Simulation summary

Compound; Space group; Method; Result
CK; No. 71; WC; "unit cell volume 204.9 Å³; number of formula units Z 4; volume per atom 25.62 Å³"
As₂BiO₁₀Sb; No. 2; PBE; "unit cell volume 206.6 Å³; number of atoms in the cell 14; volume per atom 14.76 Å³"
Ag₆Si; No. 166; r2SCAN+rVV10; unit cell volume (hexagonal axes, Z = 3) 350.4 Å³
Ba₂HNi₃P₃; No. 123; r2SCAN; "unit cell volume 662.8 Å³; number of atoms in the cell 36"
Hf3Sn2SSe9; P3m1; r2SCAN+rVV10; "unit cell volume (15 atoms) 381.3 Å³; volume per atom 25.42 Å³"
CuLuSe₂; No. 166; PBEsol; "unit cell volume (hexagonal axes) 321.3 Å³; number of atoms in the cell 12"
As₂Cd₂KNa; No. 99; PBEsol; unit cell volume (6 atoms) 151.5 Å³
hexagonal zirconium monoxide; No. 189; HSE06; "unit cell volume (Z = 3) 76.14 Å³; volume per atom 12.69 Å³"
AsIn₈P₇; No. 8; GFN1-xTB (tight binding); "unit cell volume 857.0 Å³; number of formula units Z 2"
rock-salt ScSb; Fm-3m; PBE; "unit cell volume 203.4 Å³; number of formula units Z 4; volume per atom 25.42 Å³"
Mo₂Pb₃Sn; No. 42; PET-OMat-S (machine-learned potential); "unit cell volume 545.9 Å³; number of formula units Z 4; volume per atom 22.75 Å³"
ZnAl2HfN4; I-42m; PET-MAD-S 1.6 (machine-learned potential); "unit cell volume (16 atoms) 189.1 Å³; volume per atom 11.82 Å³"
Ac₂I₂Si; No. 164; rev-vdW-DF2; unit cell volume (Z = 1) 203.7 Å³
CFe₈N; No. 225; PBE; "unit cell volume 434.9 Å³; number of atoms in the cell 40"
NbSn; No. 139; optPBE-vdW; "unit cell volume 184.5 Å³; number of atoms in the cell 8"
AlCo₂Ni; No. 123; r2SCAN; "unit cell volume 45.01 Å³; number of formula units Z 1; volume per atom 11.25 Å³"